Computed values

| Compound | Space group | Functional | Remark | Result | experiment |
|---|---|---|---|---|---|
| C14H4F6N4 | P-1 | HSE06+D3(BJ) | - | calculated direct gap E_g,dir 3.487 eV; G_VRH 3.81 GPa; E_VRH 10.08 GPa; VRH Poisson's ratio 0.324 | - |
| Co3 Cr1 Ga2 V2 | Pn-3m | r2SCAN meta-GGA | - | shear modulus G 109 GPa; tensile modulus 275 GPa; Poisson's ratio ν 0.26; crystal density 8.19 g/cm3; K 193 GPa; universal anisotropy index A^U 0.68 | - |
| Er2 Se6 Tb1 Tl3 | C2/m | r²SCAN+rVV10 | - | occupation n_6s per Tl atom 1.9; DOS-weighted average of E − E_VBM over occupied Tl 6s states -5.02 eV; occupation n_6p per Tl atom 0.9; occupation n_5d per Tb atom 1.8; occupation n_5d per Er atom 1.8; occupation n_4p per Se atom 4.6 | - |
| Zr3Ta3N | Fd-3m | r2SCAN meta-GGA | - | electronic DOS at the Fermi energy 0.96 per eV per atom | - |
| Cu1 Hf6 Mo1 | Pmmm | GGA-PBEsol | - | bulk modulus B_0 124 GPa | - |
| tetragonal thallium indium ditelluride | - | HSE06, corrected for spin-orbit coupling | - | formation energy from the elements -0.43 eV atom⁻¹ | - |
| Li1 O2 Sm1 | P2_1/c | GW (G0W0 from r²SCAN) | 4f levels left out | calculated E_g 5.98 eV | - |
| BaIn2Si3O10 | P21/m | r2SCAN meta-GGA | - | elastic constant C46 16.8 GPa | - |
| Ba3Sr6In | P21/m | r2SCAN meta-GGA | - | Ba 5d partial density of states at the Fermi level per eV per Ba atom 0.59; Sr 4d partial density of states at the Fermi level per eV per Sr atom 0.41; In 5s partial density of states at the Fermi level per eV per In atom 0.028; In 5p partial density of states at the Fermi level per eV per In atom 0.60 | - |
| C40 NbSi2 | P6222 | r2SCAN meta-GGA | - | plasma energy ħω_p 3.5 eV; Fermi velocity v_F (rms) 0.45 ×10⁶ m/s; total density of states at E_F (spin up + spin down) 0.33 per eV per atom; λ_e-ph 0.36; λ_tr 0.34; phonon energy ħω where cumulative λ_tr(ω) reaches λ_tr/2 28 meV | plasma energy 2.3 eV (optical) |
| I2 Si2 Sr5 | Cmce | r²SCAN+rVV10 | - | ΔE_hull 40 meV/atom; energy of cohesion 3.44 eV atom⁻¹; crystal density 3.81 g/cm3; formation energy with SOC -0.959 eV atom⁻¹ | - |
| CuZn2AlSe4 | I-42m | DD-r²SCANH with spin-orbit coupling | - | calculated E_g 2.47 eV | - |